* La3Pd4Hg4 (space group Immm): optB88-vdW (remark: doubtful: it includes the strain energy of another functional's geometry) formation energy -0.78 eV per atom
* TaSc₃O₇ (space group No. 63): r2SCAN shifted to the HSE06 gap refractive index at 589 nm (along a) 2.19, refractive index at 589 nm (along b) 2.18, refractive index at 589 nm (along c) 2.11
* Al₃Zr₂Mg (space group No. 166): DFT (r2SCAN) formation energy -0.42 eV per atom
* Cu₆La₂Sr (space group No. 191): DFT (r2SCAN) (remark: metallic, and in good metals electrons carry most of the heat) bulk over shear modulus 3.92, longitudinal sound speed 3.62 km/s, transverse sound speed 1.58 km/s, mean sound speed 1.78 km/s, Debye temperature 192 K, minimum lattice thermal conductivity 0.49 W/(m K)
* copper molybdate (space group No. 63): hybrid DFT (HSE06) calculated least direct gap 3.71 eV
* GaFeMnTi (space group No. 216): r2SCAN + spin-orbit coupling spin magnetisation 0.91 T
* ordered MgGeAs₁.₅P₀.₅ (space group No. 5), electrons: r2SCAN + spin-orbit coupling Seebeck coefficient at 900 K (doping 1e+18 per cm³) -715 μV/K, Seebeck coefficient at 900 K (doping 1e+19 per cm³) -518 μV/K, Seebeck coefficient at 900 K (doping 1e+20 per cm³) -326 μV/K, Seebeck coefficient at 900 K (doping 1e+21 per cm³) -154 μV/K
* Zn₂Ni₃Ce (space group No. 191): r2SCAN+rVV10 density 8.45 g/cm³, energy above competing phases 38 meV/atom, cohesive energy 4.05 eV/atom
* LaAgZn2 (space group Pnma): DFT (r2SCAN) reflectance (450 nm) 60 %, reflectance (550 nm) 61 %, reflectance (633 nm) 59 %, reflectance (650 nm) 60 %
* Co₃Fe (space group No. 71): DFT (r2SCAN) states at the Fermi level per eV per atom of its element (Fe 3d) 0.45, states at the Fermi level per eV per atom of its element (Co 3d) 0.66
* Cr₂Mn₂Li₃O₈ (space group No. 2): hybrid DFT (HSE06) calculated least direct gap 2.80 eV
* C₂₀H₁₆Br₂CuN₈O₈ (space group No. 2): r2SCAN+rVV10 field gradient Vzz (Cu) -10.6 ×10²¹ V/m², field gradient's asymmetry (Cu) 0.13, quadrupole coupling size (Cu) 56.5 MHz, highest NQR line (Cu) 28.4 MHz, field gradient Vzz (Br) 76.5 ×10²¹ V/m², field gradient's asymmetry (Br) 0.32
* ZnNi₃B₂ (space group No. 12): DFT (r2SCAN) elastic constant (C46) 5.3 GPa
* BiGa₂Pd₉ (space group No. 123): DFT (r2SCAN) volume 15.5 Å³ per atom
* Ni5Zn4Ga (space group P4/mmm): DFT (r2SCAN) shear modulus 61.6 GPa, Young's modulus 165 GPa, Poisson ratio 0.34, density 8.91 g/cm³, hydrostatic bulk modulus 171 GPa, universal anisotropy index 4.1
* Mn₂LiF₇ (space group No. 15): r2SCAN+U shear modulus 32 GPa, Young's modulus 78 GPa